First-principles data

* Ba8SrSb6 (space group R-3): r2SCAN+rVV10 electron density of states mass 0.62 m_e, effective density of conduction states at 300 K 1.2e+19 per cm³, distance to the next conduction band 0.23 eV, hole mass 0.38 m_e, hole density of states mass 0.47 m_e, effective density of valence states at 300 K 8.1e+18 per cm³
* Li4SmTm3Te8 (space group R-3m): r2SCAN+rVV10 electron density of states mass 0.95 m_e, effective density of conduction states at 300 K 2.3e+19 per cm³, distance to the next conduction band 0.00 eV, hole mass 0.58 m_e, hole density of states mass 1.9 m_e, effective density of valence states at 300 K 6.4e+19 per cm³
* Rb2Zn3GeP4 (space group C222): r2SCAN electron density of states mass 0.45 m_e, effective density of conduction states at 300 K 7.5e+18 per cm³, distance to the next conduction band 1.40 eV, hole mass 0.63 m_e, hole density of states mass 2.4 m_e, effective density of valence states at 300 K 9.5e+19 per cm³
* Rb2NiCrSe4 (space group Fddd): r2SCAN+rVV10 electron density of states mass 13 m_e, effective density of conduction states at 300 K 1.1e+21 per cm³, distance to the next conduction band of its spin 0.00 eV, hole mass 4.2 m_e, hole density of states mass 5.9 m_e, effective density of valence states at 300 K 3.6e+20 per cm³
* BeS (space group P42/mnm): r2SCAN electron density of states mass 0.74 m_e, effective density of conduction states at 300 K 1.6e+19 per cm³, distance to the next conduction band 2.27 eV, hole mass 0.74 m_e, hole density of states mass 1.9 m_e, effective density of valence states at 300 K 6.4e+19 per cm³
* orthorhombic AgSCN (space group Pnnm): r2SCAN electron density of states mass 0.86 m_e, effective density of conduction states at 300 K 2e+19 per cm³, distance to the next conduction band 0.36 eV, hole mass 1.4 m_e, hole density of states mass 2.1 m_e, effective density of valence states at 300 K 7.8e+19 per cm³
* TlBSe3 (space group Cc): r2SCAN electron density of states mass 0.68 m_e, effective density of conduction states at 300 K 1.4e+19 per cm³, distance to the next conduction band 0.73 eV, hole mass 1.2 m_e, hole density of states mass 1.5 m_e, effective density of valence states at 300 K 4.4e+19 per cm³
* MnPtF6 (space group R-3): r2SCAN+U electron density of states mass 14 m_e, effective density of conduction states at 300 K 1.3e+21 per cm³, distance to the next conduction band of its spin 0.01 eV, hole mass 35 m_e, hole density of states mass 21 m_e, effective density of valence states at 300 K 2.3e+21 per cm³
* PbFePuO5 (space group C2/c): r2SCAN+U electron density of states mass 23 m_e, effective density of conduction states at 300 K 2.7e+21 per cm³, distance to the next conduction band of its spin 0.00 eV, hole mass 7.6 m_e, hole density of states mass 10 m_e, effective density of valence states at 300 K 8.2e+20 per cm³
* SrFe2I8 (space group C2/m): r2SCAN+U+rVV10 electron density of states mass 7.2 m_e, effective density of conduction states at 300 K 4.9e+20 per cm³, distance to the next conduction band of its spin 0.01 eV, hole mass 3.2 m_e, hole density of states mass 3.7 m_e, effective density of valence states at 300 K 1.8e+20 per cm³
* AlTe (space group P63/mmc): r2SCAN+rVV10 electron density of states mass 0.89 m_e, effective density of conduction states at 300 K 2.1e+19 per cm³, distance to the next conduction band 0.24 eV, hole mass 0.42 m_e, hole density of states mass 0.73 m_e, effective density of valence states at 300 K 1.6e+19 per cm³
* LaGaTe2 (space group R-3m): r2SCAN+rVV10 electron density of states mass 1.4 m_e, effective density of conduction states at 300 K 4.1e+19 per cm³, distance to the next conduction band 0.89 eV, hole mass 0.23 m_e, hole density of states mass 0.22 m_e, effective density of valence states at 300 K 2.7e+18 per cm³
* BaLaCuCoO5 (space group P4mm): r2SCAN+U electron density of states mass 2.1 m_e, effective density of conduction states at 300 K 7.8e+19 per cm³, distance to the next conduction band of its spin 1.01 eV, hole mass 0.60 m_e, hole density of states mass 2.7 m_e, effective density of valence states at 300 K 1.1e+20 per cm³
* MnCrAsO6 (space group P42nm): r2SCAN+U electron density of states mass 2.5 m_e, effective density of conduction states at 300 K 1e+20 per cm³, distance to the next conduction band of its spin 0.00 eV, distance to the conduction bottom of the other spin 0.81 eV, hole mass 4.6 m_e, hole density of states mass 6.0 m_e
* Ca2LaFe3O8 (space group Pmc21): r2SCAN+U electron density of states mass 12 m_e, effective density of conduction states at 300 K 1.1e+21 per cm³, distance to the next conduction band of its spin 0.00 eV, hole mass 0.95 m_e, hole density of states mass 2.3 m_e, effective density of valence states at 300 K 8.9e+19 per cm³
* CmPoCl (space group Pnma): r2SCAN+rVV10 electron density of states mass 0.67 m_e, effective density of conduction states at 300 K 1.4e+19 per cm³, distance to the next conduction band of its spin 0.24 eV, hole mass 0.94 m_e, hole density of states mass 1.2 m_e, effective density of valence states at 300 K 3.2e+19 per cm³
* LiMg(SO4)F (space group P-1): r2SCAN electron density of states mass 0.56 m_e, effective density of conduction states at 300 K 1.1e+19 per cm³, distance to the next conduction band 2.17 eV, hole mass 9.7 m_e, hole density of states mass 15 m_e, effective density of valence states at 300 K 1.5e+21 per cm³
* Na2LaBiO4 (space group P2/m): r2SCAN electron density of states mass 0.55 m_e, effective density of conduction states at 300 K 1e+19 per cm³, distance to the next conduction band 1.56 eV, hole mass 1.2 m_e, hole density of states mass 1.7 m_e, effective density of valence states at 300 K 5.8e+19 per cm³
* (NH4)2CrF5·6H2O (space group P-3c1): r2SCAN+U+rVV10 electron density of states mass 13 m_e, effective density of conduction states at 300 K 1.2e+21 per cm³, distance to the next conduction band of its spin 0.00 eV, distance to the conduction bottom of the other spin 0.40 eV, hole mass 15 m_e, hole density of states mass 14 m_e
* Ba2CrNbO6 (space group Fm-3m): r2SCAN+U electron density of states mass 1.7 m_e, effective density of conduction states at 300 K 5.7e+19 per cm³, distance to the next conduction band of its spin 0.31 eV, hole mass 3.0 m_e, hole density of states mass 4.1 m_e, effective density of valence states at 300 K 2.1e+20 per cm³
* LaAlUO6 (space group P-31c): r2SCAN electron density of states mass 17 m_e, effective density of conduction states at 300 K 1.8e+21 per cm³, distance to the next conduction band 0.00 eV, hole mass 2.2 m_e, hole density of states mass 3.2 m_e, effective density of valence states at 300 K 1.4e+20 per cm³
* LiAgAt2 (space group P3m1): r2SCAN+rVV10 electron density of states mass 0.17 m_e, effective density of conduction states at 300 K 1.8e+18 per cm³, distance to the next conduction band 2.05 eV, hole mass 1.0 m_e, hole density of states mass 2.0 m_e, effective density of valence states at 300 K 7.2e+19 per cm³
* Na3Fe2Se4 (space group Pnma): r2SCAN electron density of states mass 9.1 m_e, effective density of conduction states at 300 K 6.9e+20 per cm³, distance to the next conduction band of its spin 0.00 eV, hole mass 5.4 m_e, hole density of states mass 8.0 m_e, effective density of valence states at 300 K 5.7e+20 per cm³
* C4H8ClN (space group P21/c): r2SCAN+rVV10 electron density of states mass 5.9 m_e, effective density of conduction states at 300 K 3.6e+20 per cm³, distance to the next conduction band 0.00 eV, hole mass 7.9 m_e, hole density of states mass 9.5 m_e, effective density of valence states at 300 K 7.3e+20 per cm³